Y11Ta5O28 [Pm] was studied in r2SCAN, where its C44 equals 88.5 GPa, its C55 equals 74.4 GPa, its C66 equals 107 GPa, its C15 equals -2.9 GPa, its C25 equals 0.4 GPa and its C35 equals 0.9 GPa.
Ti₃Pt₂Au [P4/mmm] was studied in PET-OMat-S (machine-learned potential), where its lowest q = 0 optical phonon frequency ν_opt (minus sign if imaginary) equals 62.34 cm^-1.